At the r²SCAN with HSE06's shift level, amorphous Te-Ge-As (44 at.% Ge and 6 at.% As, balance Te) (remark: a learned potential made the glass) shows a RI at 1550 nm of 4.632.